DFT results

formula & space group & method & result \\
\hline
MgZn₂SnPN₅ & P2₁ & r2SCAN+rVV10 & unit cell volume (Z = 2) 232.6 Å³; volume per atom 11.63 Å³ \\
Ir₂RhAl₄ & R3̄m & r2SCAN & volume of the conventional unit cell (hexagonal axes) 309.8 Å³; number of formula units Z 3 \\